Computed values

With r2SCAN shifted to the HSE06 gap, we obtain for Na3Ag3CuCl8 (C2/m) a calculated blueshift of the absorption onset from the bandgap of 0.06 eV, an E_onset (direct absorption, α = 10/μm) of 4.85 eV, a direct absorption coefficient at 589 nm of 1.7 per μm and a photovoltaic efficiency limit of a 0.5 μm film from direct optical transitions of 18.2 %. With r2SCAN shifted to the HSE06 gap, we obtain for Ag1 Cu1 Se3 Ti1 (P21/m, monoclinic) a calculated blueshift of the absorption onset from the bandgap of 0.15 eV, an E_onset (direct absorption, α = 10/μm) of 1.38 eV, a direct absorption coefficient at 589 nm of 35 per μm and a photovoltaic efficiency limit of a 0.5 μm film from direct optical transitions of 22.2 %. With r2SCAN shifted to the HSE06 gap, we obtain for Ag2Cr2TiS6 (P-31m) a calculated blueshift of the absorption onset from the bandgap of 0.36 eV, an E_onset (direct absorption, α = 10/μm) of 1.91 eV, a direct absorption coefficient at 589 nm of 33 per μm and a photovoltaic efficiency limit of a 0.5 μm film from direct optical transitions of 23.8 %. Calculations on La2 N2 Se2 Zr1 (I4/mmm, tetragonal) with r2SCAN shifted to the HSE06 gap yield a calculated blueshift of the absorption onset from the bandgap of 0.05 eV, an E_onset (direct absorption, α = 10/μm) of 2.89 eV, a direct absorption coefficient at 589 nm of 3.8 per μm and a photovoltaic efficiency limit of a 0.5 μm film from direct optical transitions of 29.0 %. With r2SCAN+U shifted to the HSE06 gap, we obtain for La1 O6 U2 (P21, monoclinic) a calculated blueshift of the absorption onset from the bandgap of 0.07 eV, an E_onset (direct absorption, α = 10/μm) of 2.12 eV, a direct absorption coefficient at 589 nm of 8.2 per μm and a photovoltaic efficiency limit of a 0.5 μm film from direct optical transitions of 25.0 %. With r2SCAN shifted to the HSE06 gap, we obtain for Ba1 Nb2 O4 (Pbcm, orthorhombic) a calculated blueshift of the absorption onset from the bandgap of 0.13 eV, an E_onset (direct absorption, α = 10/μm) of 2.01 eV, a direct absorption coefficient at 589 nm of 14 per μm and a photovoltaic efficiency limit of a 0.5 μm film from direct optical transitions of 27.2 %. With r2SCAN+rVV10 shifted to the HSE06 gap, we obtain for Ag2 Cl8 Na1 Rh1 (P-1, triclinic) a calculated blueshift of the absorption onset from the bandgap of 0.11 eV, an E_onset (direct absorption, α = 10/μm) of 1.49 eV, a direct absorption coefficient at 589 nm of 17 per μm and a photovoltaic efficiency limit of a 0.5 μm film from direct optical transitions of 29.2 %. With r2SCAN+rVV10 shifted to the HSE06 gap, we obtain for CsGaNpBr6 (P312) a calculated blueshift of the absorption onset from the bandgap of 0.06 eV, an E_onset (direct absorption, α = 10/μm) of 2.08 eV and a photovoltaic efficiency limit of a 0.5 μm film from direct optical transitions of 12.2 %. Calculations on P1 Te1 Y1 (Pnma, orthorhombic) with r2SCAN shifted to the HSE06 gap yield a calculated blueshift of the absorption onset from the bandgap of 0.50 eV, an E_onset (direct absorption, α = 10/μm) of 1.16 eV, a direct absorption coefficient at 589 nm of 16 per μm and a photovoltaic efficiency limit of a 0.5 μm film from direct optical transitions of 9.2 %. With r2SCAN shifted to the HSE06 gap, we obtain for Ag1 Bi1 La2 S5 (Pnma, orthorhombic) a calculated blueshift of the absorption onset from the bandgap of 0.35 eV, an E_onset (direct absorption, α = 10/μm) of 2.90 eV, a direct absorption coefficient at 589 nm of 0.21 per μm and a photovoltaic efficiency limit of a 0.5 μm film from direct optical transitions of 15.1 %. With r2SCAN+rVV10 shifted to the HSE06 gap, we obtain for Ru1 Se2 (C2/m, monoclinic) a calculated blueshift of the absorption onset from the bandgap of 0.35 eV, an E_onset (direct absorption, α = 10/μm) of 1.44 eV, a direct absorption coefficient at 589 nm of 40 per μm and a photovoltaic efficiency limit of a 0.5 μm film from direct optical transitions of 16.8 %. With r2SCAN+rVV10 shifted to the HSE06 gap, we obtain for Bi1 K2 Rb4 Sb1 (P-6m2, hexagonal) a calculated blueshift of the absorption onset from the bandgap of 0.22 eV, an E_onset (direct absorption, α = 10/μm) of 1.80 eV, a direct absorption coefficient at 589 nm of 32 per μm and a photovoltaic efficiency limit of a 0.5 μm film from direct optical transitions of 15.9 %. Calculations on Cl5 Cu1 Rb3 (Ibam, orthorhombic) with r2SCAN+rVV10 shifted to the HSE06 gap yield a calculated blueshift of the absorption onset from the bandgap of 0.06 eV, an E_onset (direct absorption, α = 10/μm) of 3.67 eV, a direct absorption coefficient at 589 nm of 0.00 per μm and a photovoltaic efficiency limit of a 0.5 μm film from direct optical transitions of 13.9 %. With r2SCAN+rVV10 shifted to the HSE06 gap, we obtain for Ba3 P1 Sb1 (P21/c, monoclinic) a calculated blueshift of the absorption onset from the bandgap of 0.15 eV, an E_onset (direct absorption, α = 10/μm) of 1.82 eV, a direct absorption coefficient at 589 nm of 28 per μm and a photovoltaic efficiency limit of a 0.5 μm film from direct optical transitions of 28.5 %. With r2SCAN+rVV10 shifted to the HSE06 gap, we obtain for Pb3Bi2Te2Se4 (R-3m) a calculated blueshift of the absorption onset from the bandgap of 0.54 eV, an E_onset (direct absorption, α = 10/μm) of 1.72 eV, a direct absorption coefficient at 589 nm of 27 per μm and a photovoltaic efficiency limit of a 0.5 μm film from direct optical transitions of 17.9 %. With r2SCAN+U shifted to the HSE06 gap, we obtain for Co1 Li3 Ni2 O6 (C2/m, monoclinic) a calculated blueshift of the absorption onset from the bandgap of 0.25 eV, an E_onset (direct absorption, α = 10/μm) of 2.41 eV, a direct absorption coefficient at 589 nm of 0.00 per μm and a photovoltaic efficiency limit of a 0.5 μm film from direct optical transitions of 16.1 %. Calculations on K2 Mg1 Se6 Zr2 (C2/m, monoclinic) with r2SCAN+rVV10 shifted to the HSE06 gap yield a calculated blueshift of the absorption onset from the bandgap of 0.59 eV, an E_onset (direct absorption, α = 10/μm) of 2.57 eV, a direct absorption coefficient at 589 nm of 0.00 per μm and a photovoltaic efficiency limit of a 0.5 μm film from direct optical transitions of 9.8 %. Calculations on P1 S2 Sc1 Se2 (P-1, triclinic) with r2SCAN+rVV10 shifted to the HSE06 gap yield a calculated blueshift of the absorption onset from the bandgap of 0.17 eV, an E_onset (direct absorption, α = 10/μm) of 3.09 eV, a direct absorption coefficient at 589 nm of 0.00 per μm and a photovoltaic efficiency limit of a 0.5 μm film from direct optical transitions of 15.1 %. With r2SCAN+rVV10 shifted to the HSE06 gap, we obtain for C12H10Cl2NNaO5 (P-1, triclinic) a calculated blueshift of the absorption onset from the bandgap of 0.93 eV, an E_onset (direct absorption, α = 10/μm) of 3.17 eV, a direct absorption coefficient at 589 nm of 0.00 per μm and a photovoltaic efficiency limit of a 0.5 μm film from direct optical transitions of 4.5 %. Calculations on Ag1 Ce1 Fr1 S3 (Cmcm, orthorhombic) with r2SCAN+rVV10 shifted to the HSE06 gap yield a calculated blueshift of the absorption onset from the bandgap of 0.24 eV, an E_onset (direct absorption, α = 10/μm) of 2.26 eV, a direct absorption coefficient at 589 nm of 2.1 per μm and a photovoltaic efficiency limit of a 0.5 μm film from direct optical transitions of 18.8 %. With r2SCAN+rVV10 shifted to the HSE06 gap, we obtain for I6 Pd1 Pu1 (C2/m, monoclinic) a calculated blueshift of the absorption onset from the bandgap of 0.06 eV, an E_onset (direct absorption, α = 10/μm) of 0.98 eV, a direct absorption coefficient at 589 nm of 21 per μm and a photovoltaic efficiency limit of a 0.5 μm film from direct optical transitions of 24.2 %. Calculations on Ca2 N2 S1 (C2/c, monoclinic) with r2SCAN shifted to the HSE06 gap yield a calculated blueshift of the absorption onset from the bandgap of 0.11 eV, an E_onset (direct absorption, α = 10/μm) of 2.01 eV and a photovoltaic efficiency limit of a 0.5 μm film from direct optical transitions of 24.3 %. With r2SCAN shifted to the HSE06 gap, we obtain for K1 Nb1 Se2 (P63/mmc, hexagonal) a calculated blueshift of the absorption onset from the bandgap of 0.18 eV, an E_onset (direct absorption, α = 10/μm) of 1.41 eV, a direct absorption coefficient at 589 nm of 30 per μm and a photovoltaic efficiency limit of a 0.5 μm film from direct optical transitions of 28.1 %. With r2SCAN shifted to the HSE06 gap, we obtain for Ba1 Ge2 P2 (P42mc, tetragonal) a calculated blueshift of the absorption onset from the bandgap of 0.59 eV, an E_onset (direct absorption, α = 10/μm) of 2.09 eV, a direct absorption coefficient at 589 nm of 10 per μm and a photovoltaic efficiency limit of a 0.5 μm film from direct optical transitions of 16.4 %. Calculations on C5H4O2S3 (P21/c, monoclinic) with r2SCAN+rVV10 shifted to the HSE06 gap yield a calculated blueshift of the absorption onset from the bandgap of 0.01 eV, an E_onset (direct absorption, α = 10/μm) of 2.70 eV, a direct absorption coefficient at 589 nm of 0.00 per μm and a photovoltaic efficiency limit of a 0.5 μm film from direct optical transitions of 10.7 %. Calculations on Ba2 Fe1 O4 (Pnma, orthorhombic) with r2SCAN+U shifted to the HSE06 gap yield a calculated blueshift of the absorption onset from the bandgap of 0.03 eV, an E_onset (direct absorption, α = 10/μm) of 2.53 eV, a direct absorption coefficient at 589 nm of 0.00 per μm and a photovoltaic efficiency limit of a 0.5 μm film from direct optical transitions of 10.9 %. With r2SCAN shifted to the HSE06 gap, we obtain for Cd2 O6 Po1 Rb2 (C2/m, monoclinic) a calculated blueshift of the absorption onset from the bandgap of 0.64 eV, an E_onset (direct absorption, α = 10/μm) of 3.71 eV, a direct absorption coefficient at 589 nm of 0.00 per μm and a photovoltaic efficiency limit of a 0.5 μm film from direct optical transitions of 4.5 %. With r2SCAN shifted to the HSE06 gap + spin-orbit coupling, we obtain for Ra2PbSe3 (Immm) a calculated blueshift of the absorption onset from the bandgap of 0.06 eV, an E_onset (direct absorption, α = 10/μm) of 2.26 eV, a direct absorption coefficient at 589 nm of 0.00 per μm and a photovoltaic efficiency limit of a 0.5 μm film from direct optical transitions of 18.5 %. Calculations on ScCmSe3 (Cmcm, orthorhombic) with r2SCAN shifted to the HSE06 gap yield a calculated blueshift of the absorption onset from the bandgap of 0.87 eV, an E_onset (direct absorption, α = 10/μm) of 2.59 eV, a direct absorption coefficient at 589 nm of 4.6 per μm and a photovoltaic efficiency limit of a 0.5 μm film from direct optical transitions of 12.5 %. With r2SCAN+rVV10 shifted to the HSE06 gap, we obtain for Ag1 Br6 In1 Rb2 (P21/c, monoclinic) a calculated blueshift of the absorption onset from the bandgap of 0.57 eV, an E_onset (direct absorption, α = 10/μm) of 3.21 eV, a direct absorption coefficient at 589 nm of 0.12 per μm and a photovoltaic efficiency limit of a 0.5 μm film from direct optical transitions of 11.4 %. Calculations on ordered Na0.5Li0.5NbTe2 (P-3m1, trigonal) with r2SCAN shifted to the HSE06 gap yield a calculated blueshift of the absorption onset from the bandgap of 0.34 eV, a direct absorption coefficient at 589 nm of 31 per μm and a photovoltaic efficiency limit of a 0.5 μm film from direct optical transitions of 20.4 %. With r2SCAN+rVV10 shifted to the HSE06 gap, we obtain for CsReBrCl3 (Ama2) a calculated blueshift of the absorption onset from the bandgap of 0.03 eV, an E_onset (direct absorption, α = 10/μm) of 1.88 eV, a direct absorption coefficient at 589 nm of 0.0082 per μm and a photovoltaic efficiency limit of a 0.5 μm film from direct optical transitions of 13.2 %.